First-principles data

Crystal, Space group, Theory, Result
SnScAgSe₃, Pnma, r2SCAN+rVV10, nearest neighbours (Ag–Se) 2.57 Å; nearest neighbours (Sc–Se) 2.69 Å; nearest neighbours (Sn–Se) 2.69 Å
Ag₃La₂Ca, P4/mmm, r2SCAN, nearest neighbours (Ca–Ag) 3.24 Å; nearest neighbours (La–Ag) 3.26 Å
Ca2In2O5, Pnma, r2SCAN, nearest neighbours (In–O) 2.03 Å; nearest neighbours (Ca–O) 2.30 Å
Ga₄V₅, I4/mmm, r2SCAN, nearest neighbours (Ga–Ga) 2.61 Å; nearest neighbours (V–Ga) 2.64 Å
HfY₂Na₂Se₆, C2/m, r2SCAN+rVV10, nearest neighbours (Hf–Se) 2.69 Å; nearest neighbours (Y–Se) 2.84 Å; nearest neighbours (Na–Se) 2.96 Å
Ag₂CeSi₂, I4/mmm, r2SCAN, nearest neighbours (Si–Si) 2.33 Å; nearest neighbours (Ag–Si) 2.61 Å; nearest neighbours (Ce–Si) 3.22 Å
NaPb2IO6, P21/c, r2SCAN, nearest neighbours (I–O) 1.88 Å; nearest neighbours (Na–O) 2.31 Å; nearest neighbours (Pb–O) 2.49 Å
Er2YbSe4, Pnma, r2SCAN+rVV10, nearest neighbours (Er–Se) 2.79 Å; nearest neighbours (Yb–Se) 2.93 Å
IrNbTaTi, F-43m, r2SCAN, nearest neighbours (Ta–Nb) 2.76 Å; nearest neighbours (Ti–Ir) 2.76 Å; nearest neighbours (Ti–Nb) 2.76 Å
RhLaNaH₅, P4/nmm, r2SCAN, nearest neighbours (Rh–H) 1.67 Å; nearest neighbours (La–H) 2.58 Å; nearest neighbours (Na–H) 2.62 Å
W₃AlO₈, P-1, r2SCAN+U, nearest neighbours (Al–O) 1.86 Å; nearest neighbours (W–O) 1.88 Å
RhV₂Ta, P4₂/mmc, r2SCAN, nearest neighbours (V–V) 2.40 Å; nearest neighbours (Ta–Ta) 2.51 Å; nearest neighbours (V–Rh) 2.70 Å
Sc5Pt4Cu, P4/mmm, r2SCAN, nearest neighbours (Sc–Cu) 2.82 Å; nearest neighbours (Sc–Pt) 2.83 Å
InHg₂AgS₄, Cm, r2SCAN+rVV10, nearest neighbours (In–S) 2.43 Å; nearest neighbours (Hg–S) 2.49 Å; nearest neighbours (Ag–S) 2.50 Å
AlFeCsH₆, P312, r2SCAN, nearest neighbours (Fe–H) 1.58 Å; nearest neighbours (Al–H) 1.80 Å; nearest neighbours (Cs–H) 2.79 Å
PuKF₆, P-31c, r2SCAN+U, nearest neighbours (Pu–F) 2.06 Å; nearest neighbours (K–F) 2.64 Å
Ba3NbP4, Pnma, r2SCAN+rVV10, nearest neighbours (Nb–P) 2.33 Å; nearest neighbours (P–P) 2.43 Å; nearest neighbours (Ba–P) 3.14 Å
Sc8RhAu2, C2/m, r2SCAN, nearest neighbours (Sc–Rh) 2.68 Å; nearest neighbours (Sc–Au) 2.70 Å
UHBrCl, R3m, r2SCAN+rVV10, nearest neighbours (U–H) 2.28 Å; nearest neighbours (U–Cl) 2.88 Å; nearest neighbours (H–Br) 3.00 Å
copper selenite, P2₁/c, r2SCAN+U, nearest neighbours (Se–O) 1.68 Å; nearest neighbours (Cu–O) 1.94 Å
AgCa₂F₆, P-1, r2SCAN, nearest neighbours (Ag–F) 2.13 Å; nearest neighbours (Ca–F) 2.24 Å
Ni₁₄CoMg, Amm2, r2SCAN, nearest neighbours (Co–Ni) 2.44 Å; nearest neighbours (Ni–Ni) 2.45 Å; nearest neighbours (Mg–Ni) 2.48 Å
SmRhBi, Pnma, r2SCAN, nearest neighbours (Rh–Bi) 2.73 Å; nearest neighbours (Sm–Rh) 3.07 Å
TaNpTlO₆, Imma, r2SCAN+U, nearest neighbours (Ta–O) 1.96 Å; nearest neighbours (Np–O) 2.05 Å; nearest neighbours (Tl–O) 2.71 Å